r2SCAN meta-GGA gives ZnInGaSeS₃ (P1, #1) a minimum gallium–sulfur bond distance d_min of 2.28 Å, a minimum zinc–sulfur bond distance d_min of 2.34 Å, a minimum gallium–selenium bond distance d_min of 2.41 Å and a minimum indium–sulfur bond distance d_min of 2.48 Å.
r2SCAN meta-GGA gives the (210) surface of Y6ZrTe8 (P-1) a r²SCAN adsorption energy E_ads of molecularly adsorbed H₂ of -0.33 eV.
r2SCAN+rVV10 predicts that amorphous silicon boron oxynitride (Si₀.₉₂B₀.₀₈O₀.₁₂₁N₁.₂₂₆) (remark: a learned potential made the glass) has a longitudinal sound velocity of 9.72 km s⁻¹ and a transverse speed of sound of 5.61 km s⁻¹.
r2SCAN meta-GGA predicts that Ca2NI (P63/mmc) (at 300 K) has a median phonon MFP for thermal transport of 18 nm, a median speed of heat-carrying phonons of 2.6 km s⁻¹ and a median τ of heat-carrying phonons of 7.8 ps.